Compound & Symmetry & System & Method & Perpendicular strain ε⊥ along the (001) normal [%] \\
\hline
TiNbSn₂As₂ & P4mm, #99 & +3% (001) biaxial strain & DFT-r2SCAN & -1.446 \\
Sc₄ZrAg & P4/mmm, #123 & +1.6% (001) biaxial strain & DFT-r2SCAN & -1.879 \\
BaTeSe₂ & P4mm, #99 & +2% (001) biaxial strain & DFT-r2SCAN & -0.685 \\
tetragonal dimolybdenum boride & I4/mcm, #140 & +1% (001) biaxial strain & DFT-r2SCAN & -0.846 \\